DFT results

With AMSET without the carriers' screening of phonons (r2SCAN's bands fitted to HSE06's, with spin-orbit coupling), we obtain for CdCu2S2SiTe2 (#5) a share of polar phonons in the pure crystal's scattering of holes at 600 K of 96 %, a ratio of the best axis's peak power factor with holes at 600 K by AMSET to the worst axis's at that doping of 2.0, a peak power factor with holes at 600 K by AMSET along the best axis of 24.2 μW/(cm K²), a conductivity with 10¹⁹ holes per cm³ at 600 K by AMSET of 59 S/cm and a mobility with 10¹⁹ holes per cm³ at 600 K by AMSET of 37 cm²/(V s).